Computed values

At the r2SCAN+U level, orthorhombic Y2MnFeO7 (Imma, orthorhombic) (remark: the magnetic order is undecided) shows a net magnetic moment of 1.00 μB/formula unit. According to DFT (r2SCAN), tetragonal Ca3Y2Pd5 (P4/mmm, tetragonal) has a magnetic moment per formula unit of 0.00 μB. According to r2SCAN+rVV10, CsBr3 (Pnma) has a net moment per formula unit of 0.00 μB. At the DFT (r2SCAN) level, tetragonal Hf2Ni (I4/mcm, tetragonal) shows a magnetic moment of 0.00 μB/formula unit. According to r2SCAN+U, orthorhombic LiCrTiO4 (Imma, orthorhombic) has a net magnetic moment of 0.00 μB/formula unit. According to DFT (PBEsol), tetragonal Pu2SOBr2 (P-4m2, tetragonal) (remark: another spin order may be lower) has a total magnetic moment of 10.00 μB/formula unit. At the r2SCAN+SOC level, ThCr2Si2-type NdCo2P2 shows a magnetic moment of 4.71 μB/formula unit. According to DFT (r2SCAN), rhombohedral Co3Ga4 (R-3m, rhombohedral) has a total magnetic moment per formula unit of 0.00 μB.